compound, space group, method, result
orthorhombic V₂CrCo₆Al₃ intermetallic, Immm, DFT (r2SCAN), conventional cell volume (Z = 2) 278.9 Å³
rhombohedral zirconium niobium nitride Zr₂Nb₃N₅, R3̄m, PET-OMAD-S (machine-learned potential), cell volume V (hexagonal axes) 329.2 Å³; number of atoms in the cell 30